DFT results

CaPtGe (Imm2) | r2SCAN meta-GGA | ε1 at 633 nm: -4.4 | ε″(633 nm): 19
Y3Au2Ga (P4/mmm) | r2SCAN meta-GGA | ε1 at 633 nm: -3.8 | ε″(633 nm): 17
Mg3Rh3Ge (R-3m) | r2SCAN meta-GGA | ε1 at 633 nm: 1.4 | ε″(633 nm): 25
Sr2Ni4GaGe3 (P-4m2) | r2SCAN meta-GGA | ε1 at 633 nm: -8.7 | ε″(633 nm): 11
PdAuZn4 (C2/m) | r2SCAN meta-GGA | ε1 at 633 nm: -16 | ε″(633 nm): 11
Nb2Ga3Al4 (C2/m) | r2SCAN meta-GGA | ε1 at 633 nm: 21 | ε″(633 nm): 27
Ca3Ag8Sn (R3m) | r2SCAN meta-GGA | ε1 at 633 nm: -12 | ε″(633 nm): 14
CaLa2Sc (P4/mmm) | r2SCAN meta-GGA | ε1 at 633 nm: -8.5 | ε″(633 nm): 19
ZrNb4S8 (P63/mmc) | r2SCAN meta-GGA | ε1 at 633 nm: 11 | ε″(633 nm): 8.8
LaIn (Pmma) | r2SCAN meta-GGA | ε1 at 633 nm: -3.0 | ε″(633 nm): 24
LaRhPdSnSb (P4/nmm) | r2SCAN meta-GGA | ε1 at 633 nm: -0.07 | ε″(633 nm): 9.7
Ni2CuGa2 (P4/mbm) | r2SCAN meta-GGA | ε1 at 633 nm: 5.5 | ε″(633 nm): 20
Sc3PtIn3Sn2 (P-62m) | r2SCAN meta-GGA | ε1 at 633 nm: 4.3 | ε″(633 nm): 22
SmRu2CP (Cmcm) | r2SCAN meta-GGA | ε1 at 633 nm: 4.8 | ε″(633 nm): 19
HfTaCo (Fmmm) | r2SCAN meta-GGA | ε1 at 633 nm: -4.7 | ε″(633 nm): 26
BaPt (P63/mmc) | r2SCAN meta-GGA | ε1 at 633 nm: 2.8 | ε″(633 nm): 6.8